According to PET-MAD-S 1.6+D3(BJ) (machine-learned potential), C3Si3N8 (R-3m) has a unit cell volume (hexagonal axes) of 284.7 Å³, a number of atoms in the cell of 42 and a volume per atom of 6.778 Å³. At the SevenNet-0+D3(BJ) (machine-learned potential) level, CsCu2Br3 (#63) (remark: doubtful: it relaxed to a cell whose proportions differ from the given one's by over 8%) shows a cell volume of 670.8 Å³, a number of atoms in the cell of 24 and a volume per atom of 27.95 Å³. At the DFT-r2SCAN level, Ta3V3FeIr (R3) shows a volume of the unit cell (hexagonal axes) of 354.7 Å³ and a number of formula units Z of 3. According to DFT-r2SCAN, Sb3AlP4 (#115) has a unit cell volume of 207.2 Å³, a number of formula units Z of 1 and a volume per atom of 25.90 Å³. According to MACE-MPA-0 (machine-learned potential), ZrNb2Mo3C6 (#10) has a unit cell volume (Z = 1) of 134.1 Å³. According to DFT-r2SCAN, MgAl2S4 (#220) has a unit cell volume (Z = 12) of 2303 Å³ and a volume per atom of 27.42 Å³. According to DFT-r2SCAN, Sc3SiSe2 (#15) has a volume of the conventional unit cell of 493.7 Å³ and a number of formula units Z of 4. At the MACE-MPA-0 (machine-learned potential) level, CuHfF6 (#148) shows a unit-cell volume (hexagonal axes, Z = 3) of 382.1 Å³. According to DFT-r2SCAN, V2WFe (#225) has a volume of the conventional unit cell (16 atoms) of 207.9 Å³. According to DFT-r2SCAN, Be2SeTe (#115) has a unit cell volume (4 atoms) of 79.65 Å³. According to DFT-r2SCAN, Pd2AuTl (#123) has a unit cell volume of 69.85 Å³ and a number of atoms in the cell of 4. According to DFT-r2SCAN, CoNi3Ir2 (#70) has a volume of the conventional unit cell of 576.0 Å³ and a number of formula units Z of 8. According to DFT-r2SCAN, K2S2O6 (#150) has a cell volume (Z = 3) of 521.4 Å³. At the DFT-r2SCAN level, Th3Au4 (#148) shows a volume of the unit cell (hexagonal axes, 42 atoms) of 1037 Å³. At the DFT-PBE level, YPtSn (#189) shows a conventional cell volume of 198.0 Å³, a number of formula units Z of 3 and a volume per atom of 22.00 Å³. At the PET-OMat-S (machine-learned potential) level, Ga2SiS (#122) shows a volume of the unit cell of 356.5 Å³, a number of atoms in the cell of 16 and a volume per atom of 22.28 Å³. According to DFT-PBEsol, Ti3InC (#65) has a volume of the unit cell of 307.6 Å³ and a number of formula units Z of 4. According to DFT-PBE, Tb3NiAlS7 (#173) has a unit cell volume of 490.8 Å³ and a number of formula units Z of 2. At the PBE+U level, SrCo3Rh4O12 (#204) shows a cell volume V of 420.4 Å³ and a number of atoms in the cell of 40. At the DFT (LDA) level, hcp Y shows a unit cell volume (2 atoms) of 59.88 Å³. According to MACE-MPA-0 (machine-learned potential), KRbRuO2Cl4 (#119) has a volume of the conventional unit cell (18 atoms) of 522.4 Å³ and a volume per atom of 29.02 Å³. At the MACE-MPA-0+D3(BJ) (machine-learned potential) level, cubic inverse perovskite Ca3SiO shows a unit cell volume of 104.3 Å³, a number of atoms in the cell of 5 and a volume per atom of 20.87 Å³. According to r2SCAN+rVV10, C13H11Cl2N (#2) has a cell volume V (54 atoms) of 534.1 Å³ and a volume per atom of 9.890 Å³. At the SevenNet-l3i5 (machine-learned potential) level, CsCl-type NbRu shows a unit cell volume (Z = 1) of 32.36 Å³ and a volume per atom of 16.18 Å³.